Sb₂OTe₂ in #12 / HSE06 + spin-orbit coupling / Seebeck coefficient at zero doping and T = 300 K -235 μV K⁻¹ / Seebeck coefficient at zero doping and T = 600 K -156 μV K⁻¹ / Seebeck coefficient at zero doping and T = 900 K -130 μV K⁻¹
monoclinic SiAs in C2/m / HSE06 + spin-orbit coupling / Seebeck coefficient along the maximum-conductivity direction at zero doping and T = 900 K 284 μV K⁻¹ / Seebeck coeff. (intrinsic, 2nd most conductive direction, 900 K) -457 μV K⁻¹ / Seebeck coeff. (intrinsic, 3rd most conductive direction, 900 K) -886 μV K⁻¹
Rb₂TeSe₂ in #36 / r2SCAN + spin-orbit coupling (remark: The undoped crystal's own electrons and holes change the coefficient by 10 μV/K or more up to 10¹⁹ per cm³ at 900 K, and the second set's often at heavier doping and lower temperature too. Those values hang on the gap, and on giving electrons and holes the same relaxation time. r2SCAN usually makes a gap too narrow. HSE06 gives these bands a gap of 1.41 eV) / undoped a-axis Seebeck coefficient at 600 K -676 μV K⁻¹ / undoped a-axis Seebeck coefficient at 900 K -495 μV K⁻¹ / undoped b-axis Seebeck coefficient at 600 K 884 μV K⁻¹ / undoped b-axis Seebeck coefficient at 900 K 634 μV K⁻¹ / Seebeck coefficient along c at zero doping and T = 600 K -446 μV K⁻¹ / Seebeck coefficient along c at zero doping and T = 900 K -357 μV K⁻¹
NaCuTiS3 in Pnma / HSE06 + spin-orbit coupling / Seebeck coefficient at zero doping and T = 600 K 197 μV K⁻¹ / Seebeck coefficient at zero doping and T = 900 K 130 μV K⁻¹
BaHfS₃ in #62 / r2SCAN + spin-orbit coupling / undoped a-axis Seebeck coefficient at 900 K -647 μV K⁻¹ / undoped b-axis Seebeck coefficient at 900 K -683 μV K⁻¹ / Seebeck coefficient along c at zero doping and T = 900 K -638 μV K⁻¹
TlSe-type TlInTe₂ / r2SCAN + spin-orbit coupling (remark: The undoped crystal's own electrons and holes change the coefficient by 10 μV/K or more up to 10¹⁸ per cm³ at 600 K and up to 10¹⁹ at 900 K, and the second set's often at heavier doping and lower temperature too. Those values hang on the gap, and on giving electrons and holes the same relaxation time. r2SCAN usually makes a gap too narrow. HSE06 gives these bands a gap of 0.84 eV) / undoped a-axis Seebeck coefficient at 300 K -143 μV K⁻¹ / undoped a-axis Seebeck coefficient at 600 K -78 μV K⁻¹ / undoped a-axis Seebeck coefficient at 900 K -75 μV K⁻¹ / Seebeck coefficient along c at zero doping and T = 300 K -1030 μV K⁻¹ / Seebeck coefficient along c at zero doping and T = 600 K -569 μV K⁻¹ / Seebeck coefficient along c at zero doping and T = 900 K -408 μV K⁻¹
Ta₃AlC₂ MAX phase / r2SCAN + spin-orbit coupling (remark: The undoped crystal's own electrons and holes change the coefficient by 10 μV/K or more up to 10²⁰ per cm³ at 300 K, up to 10²¹ at 600 K and up to 10²¹ at 900 K, and the second set's often at heavier doping and lower temperature too. Those values, of which some even have their sign reversed, hang on the overlap, and on giving electrons and holes the same relaxation time. r2SCAN can close a real gap. HSE06 gives these bands no gap) / undoped a-axis Seebeck coefficient at 300 K -21 μV K⁻¹ / undoped a-axis Seebeck coefficient at 600 K -21 μV K⁻¹ / undoped a-axis Seebeck coefficient at 900 K -17 μV K⁻¹
Nb₂Ru₃Si₂ in #160 / r2SCAN + spin-orbit coupling (remark: The undoped crystal's own electrons and holes change the coefficient by 10 μV/K or more up to 10¹⁸ per cm³ at 300 K, up to 10²⁰ at 600 K and up to 10²⁰ at 900 K, and the second set's often at heavier doping and lower temperature too. Those values, of which some even have their sign reversed, hang on the gap, and on giving electrons and holes the same relaxation time. HSE06 gives these bands a gap of 0.65 eV) / undoped a-axis Seebeck coefficient at 300 K -65 μV K⁻¹ / undoped a-axis Seebeck coefficient at 600 K -43 μV K⁻¹ / undoped a-axis Seebeck coefficient at 900 K -41 μV K⁻¹ / Seebeck coefficient along c at zero doping and T = 300 K -452 μV K⁻¹ / Seebeck coefficient along c at zero doping and T = 600 K -246 μV K⁻¹ / Seebeck coefficient along c at zero doping and T = 900 K -174 μV K⁻¹
Sr₃GeN₃ in #148 / r2SCAN + spin-orbit coupling (remark: The undoped crystal's own electrons and holes change the coefficient by 10 μV/K or more up to 10¹⁹ per cm³ at 600 K and up to 10²⁰ at 900 K, and the second set's often at heavier doping and lower temperature too. Those values, of which some even have their sign reversed, hang on the gap, and on giving electrons and holes the same relaxation time. r2SCAN usually makes a gap too narrow. HSE06 gives these bands a gap of 0.79 eV) / Seebeck coefficient at zero doping and T = 300 K -11 μV K⁻¹ / Seebeck coefficient at zero doping and T = 600 K -33 μV K⁻¹ / Seebeck coefficient at zero doping and T = 900 K -45 μV K⁻¹
CuCd₂GaSe₄ in #121 / r2SCAN + spin-orbit coupling (remark: The undoped crystal's own electrons and holes change the coefficient by 10 μV/K or more up to 10¹⁸ per cm³ at 600 K and up to 10¹⁹ at 900 K, and the second set's often at heavier doping and lower temperature too. Those values, of which some even have their sign reversed, hang on the gap, and on giving electrons and holes the same relaxation time. r2SCAN usually makes a gap too narrow. HSE06 gives these bands a gap of 1.29 eV) / Seebeck coefficient at zero doping and T = 300 K -793 μV K⁻¹ / Seebeck coefficient at zero doping and T = 600 K -387 μV K⁻¹ / Seebeck coefficient at zero doping and T = 900 K -256 μV K⁻¹
BiScTe₃ in #160 / HSE06 + spin-orbit coupling / Seebeck coefficient at zero doping and T = 900 K 19 μV K⁻¹
grumiplucite (Bi2HgS4) in C2/m / HSE06 + spin-orbit coupling / Seebeck coefficient along the maximum-conductivity direction at zero doping and T = 900 K -470 μV K⁻¹ / Seebeck coeff. (intrinsic, 2nd most conductive direction, 900 K) -624 μV K⁻¹
Ge₇Si₂₅ in #1 / r2SCAN + spin-orbit coupling (remark: The undoped crystal's own electrons and holes change the coefficient by 10 μV/K or more up to 10¹⁸ per cm³ at 600 K and up to 10¹⁹ at 900 K, and the second set's often at heavier doping and lower temperature too. Those values hang on the gap, and on giving electrons and holes the same relaxation time. r2SCAN usually makes a gap too narrow. HSE06 gives these bands a gap of 1.03 eV) / Seebeck coefficient at zero doping and T = 600 K -10 μV K⁻¹ / Seebeck coefficient at zero doping and T = 900 K 6 μV K⁻¹
Ag₂Sc₂ZrS₆ in #162 / r2SCAN + spin-orbit coupling (remark: The undoped crystal's own electrons and holes change the coefficient by 10 μV/K or more up to 10¹⁸ per cm³ at 900 K, and the second set's often at heavier doping and lower temperature too. Those values hang on the gap, and on giving electrons and holes the same relaxation time. r2SCAN usually makes a gap too narrow. HSE06 gives these bands a gap of 1.69 eV) / undoped a-axis Seebeck coefficient at 600 K -132 μV K⁻¹ / undoped a-axis Seebeck coefficient at 900 K -77 μV K⁻¹ / Seebeck coefficient along c at zero doping and T = 600 K 528 μV K⁻¹ / Seebeck coefficient along c at zero doping and T = 900 K 425 μV K⁻¹
SiTe in #8 / HSE06 + spin-orbit coupling / Seebeck coefficient along the maximum-conductivity direction at zero doping and T = 600 K -240 μV K⁻¹ / Seebeck coefficient along the maximum-conductivity direction at zero doping and T = 900 K -191 μV K⁻¹ / Seebeck coeff. (intrinsic, 2nd most conductive direction, 600 K) -132 μV K⁻¹ / Seebeck coeff. (intrinsic, 2nd most conductive direction, 900 K) -50 μV K⁻¹ / Seebeck coeff. (intrinsic, 3rd most conductive direction, 600 K) -194 μV K⁻¹ / Seebeck coeff. (intrinsic, 3rd most conductive direction, 900 K) -234 μV K⁻¹
monoclinic BaBiO₃ in #12 / HSE06 + spin-orbit coupling / Seebeck coefficient at zero doping and T = 600 K -168 μV K⁻¹ / Seebeck coefficient at zero doping and T = 900 K -118 μV K⁻¹
Cu₃PSe₄ in #121 / HSE06 + spin-orbit coupling / Seebeck coefficient at zero doping and T = 600 K -129 μV K⁻¹ / Seebeck coefficient at zero doping and T = 900 K -46 μV K⁻¹
Ca₂ZnAsN in #11 / r2SCAN + spin-orbit coupling (remark: The undoped crystal's own electrons and holes change the coefficient by 10 μV/K or more up to 10¹⁸ per cm³ at 900 K, and the second set's often at heavier doping and lower temperature too. Those values hang on the gap, and on giving electrons and holes the same relaxation time. r2SCAN usually makes a gap too narrow. HSE06 gives these bands a gap of 1.45 eV) / Seebeck coefficient along the maximum-conductivity direction at zero doping and T = 600 K 692 μV K⁻¹ / Seebeck coefficient along the maximum-conductivity direction at zero doping and T = 900 K 491 μV K⁻¹ / Seebeck coeff. (intrinsic, 2nd most conductive direction, 600 K) -134 μV K⁻¹ / Seebeck coeff. (intrinsic, 2nd most conductive direction, 900 K) -93 μV K⁻¹ / Seebeck coeff. (intrinsic, 3rd most conductive direction, 600 K) -148 μV K⁻¹ / Seebeck coeff. (intrinsic, 3rd most conductive direction, 900 K) -162 μV K⁻¹
AgScHfS₄ in #74 / HSE06 + spin-orbit coupling / Seebeck coefficient at zero doping and T = 900 K -140 μV K⁻¹
Au₂AsP₂ in #12 / r2SCAN + spin-orbit coupling (remark: The undoped crystal's own electrons and holes change the coefficient by 10 μV/K or more up to 10²⁰ per cm³ at 300 K, up to 10²⁰ at 600 K and up to 10²⁰ at 900 K, and the second set's often at heavier doping and lower temperature too. Those values, of which some even have their sign reversed, hang on the overlap, and on giving electrons and holes the same relaxation time. r2SCAN can close a real gap. HSE06 gives these bands no gap) / Seebeck coefficient along the maximum-conductivity direction at zero doping and T = 300 K -12 μV K⁻¹ / Seebeck coefficient along the maximum-conductivity direction at zero doping and T = 600 K -11 μV K⁻¹ / Seebeck coefficient along the maximum-conductivity direction at zero doping and T = 900 K -9 μV K⁻¹ / Seebeck coeff. (intrinsic, 2nd most conductive direction, 300 K) 29 μV K⁻¹ / Seebeck coeff. (intrinsic, 2nd most conductive direction, 600 K) 53 μV K⁻¹ / Seebeck coeff. (intrinsic, 2nd most conductive direction, 900 K) 48 μV K⁻¹
AgVOF4 in P21/c / r2SCAN + spin-orbit coupling (remark: The holes are so heavy that they may hop rather than move in bands, which the calculation assumes) / Seebeck coefficient along the maximum-conductivity direction at zero doping and T = 900 K 835 μV K⁻¹ / Seebeck coeff. (intrinsic, 2nd most conductive direction, 900 K) 717 μV K⁻¹
HfZr₂Pd₄Sb₄ in #121 / r2SCAN + spin-orbit coupling (remark: The undoped crystal's own electrons and holes change the coefficient by 10 μV/K or more up to 10¹⁸ per cm³ at 600 K and up to 10¹⁹ at 900 K, and the second set's often at heavier doping and lower temperature too. Those values hang on the gap, and on giving electrons and holes the same relaxation time. HSE06 gives these bands a gap of 0.77 eV) / undoped a-axis Seebeck coefficient at 600 K 7 μV K⁻¹ / undoped a-axis Seebeck coefficient at 900 K 6 μV K⁻¹ / Seebeck coefficient along c at zero doping and T = 600 K -200 μV K⁻¹ / Seebeck coefficient along c at zero doping and T = 900 K -182 μV K⁻¹
GaAl₂As₃ in #9 / HSE06 + spin-orbit coupling / Seebeck coefficient at zero doping and T = 900 K -252 μV K⁻¹
zinc-blende CdTe in #216 / HSE06 + spin-orbit coupling / Seebeck coefficient at zero doping and T = 900 K -464 μV K⁻¹
SnIrS in #14 / HSE06 + spin-orbit coupling / Seebeck coefficient along the maximum-conductivity direction at zero doping and T = 600 K 440 μV K⁻¹ / Seebeck coefficient along the maximum-conductivity direction at zero doping and T = 900 K 303 μV K⁻¹ / Seebeck coeff. (intrinsic, 2nd most conductive direction, 600 K) -178 μV K⁻¹ / Seebeck coeff. (intrinsic, 2nd most conductive direction, 900 K) -118 μV K⁻¹ / Seebeck coeff. (intrinsic, 3rd most conductive direction, 600 K) -229 μV K⁻¹ / Seebeck coeff. (intrinsic, 3rd most conductive direction, 900 K) -166 μV K⁻¹
V₂MoO₈ in #12 / r2SCAN + spin-orbit coupling (remark: The undoped crystal's own electrons and holes change the coefficient by 10 μV/K or more up to 10²⁰ per cm³ at 300 K, up to 10²¹ at 600 K and up to 10²¹ at 900 K, and the second set's often at heavier doping and lower temperature too. Those values, of which some even have their sign reversed, hang on the gap, and on giving electrons and holes the same relaxation time. r2SCAN usually makes a gap too narrow) / Seebeck coefficient at zero doping and T = 300 K -184 μV K⁻¹ / Seebeck coefficient at zero doping and T = 600 K -106 μV K⁻¹ / Seebeck coefficient at zero doping and T = 900 K -80 μV K⁻¹
TmP in Fm-3m / r2SCAN + spin-orbit coupling (remark: The undoped crystal's own electrons and holes change the coefficient by 10 μV/K or more up to 10²¹ per cm³ at 300 K, up to 10²¹ at 600 K and up to 10²¹ at 900 K, and the second set's often at heavier doping and lower temperature too. Those values, of which some even have their sign reversed, hang on the overlap, and on giving electrons and holes the same relaxation time. r2SCAN can close a real gap. In the DFT code and without spin-orbit coupling, HSE06 gives these bands no gap) / Seebeck coefficient at zero doping and T = 300 K -5 μV K⁻¹ / Seebeck coefficient at zero doping and T = 600 K -9 μV K⁻¹ / Seebeck coefficient at zero doping and T = 900 K -13 μV K⁻¹
Sr₂NbO₃N in #63 / HSE06 + spin-orbit coupling / undoped a-axis Seebeck coefficient at 900 K -196 μV K⁻¹ / undoped b-axis Seebeck coefficient at 900 K -431 μV K⁻¹ / Seebeck coefficient along c at zero doping and T = 900 K -156 μV K⁻¹
Ba₂YGaTe₅ in #36 / HSE06 + spin-orbit coupling / Seebeck coefficient at zero doping and T = 600 K -311 μV K⁻¹ / Seebeck coefficient at zero doping and T = 900 K -238 μV K⁻¹
SrInAsO in #186 / r2SCAN + spin-orbit coupling / undoped a-axis Seebeck coefficient at 900 K -360 μV K⁻¹ / Seebeck coefficient along c at zero doping and T = 900 K -743 μV K⁻¹
Tl₂Te₃ in #15 / r2SCAN + spin-orbit coupling (remark: The undoped crystal's own electrons and holes change the coefficient by 10 μV/K or more up to 10¹⁸ per cm³ at 600 K and up to 10¹⁹ at 900 K, and the second set's often at heavier doping and lower temperature too. Those values, of which some even have their sign reversed, hang on the gap, and on giving electrons and holes the same relaxation time. r2SCAN usually makes a gap too narrow. HSE06 gives these bands a gap of 0.68 eV) / Seebeck coefficient at zero doping and T = 300 K -367 μV K⁻¹ / Seebeck coefficient at zero doping and T = 600 K -244 μV K⁻¹ / Seebeck coefficient at zero doping and T = 900 K -208 μV K⁻¹
Cd5OS4 in I-4m2 / r2SCAN + spin-orbit coupling (remark: The undoped crystal's own electrons and holes change the coefficient by 10 μV/K or more up to 10¹⁸ per cm³ at 900 K, and the second set's often at heavier doping and lower temperature too. Those values hang on the gap, and on giving electrons and holes the same relaxation time. r2SCAN usually makes a gap too narrow) / Seebeck coefficient at zero doping and T = 900 K -517 μV K⁻¹